| compound | symmetry | functional | result |
|---|---|---|---|
| Cd3MgTe6Zn2 | No. 8 | PET-OMat-S (machine-learned potential) | unit cell volume (24 atoms) 808.8 Å³; volume per atom 33.70 Å³ |
| γ-B3BiO6 | No. 14 | r2SCAN+rVV10 | volume of the conventional unit cell (40 atoms) 375.6 Å³ |
| Ag2MgO4 | No. 88 | r2SCAN+rVV10 | conventional cell volume 313.9 Å³; number of atoms in the cell 28 |
| Cu3Hf2Sc | No. 123 | r2SCAN+SOC | unit cell volume (Z = 1) 100.8 Å³ |
| Be2F8LiNa3 | No. 14 | DFT-r2SCAN | cell volume V 607.6 Å³; number of formula units Z 4 |
| HfInPo | No. 129 | r2SCAN+rVV10 | volume of the conventional unit cell (Z = 2) 180.4 Å³; volume per atom 30.07 Å³ |
| Li2Ga | Cmcm | DFT (LDA) | conventional cell volume 171.1 Å³; number of atoms in the cell 12 |
| N2ScZr | No. 123 | PET-OMAD-S (machine-learned potential) | unit cell volume 45.70 Å³; number of formula units Z 1 |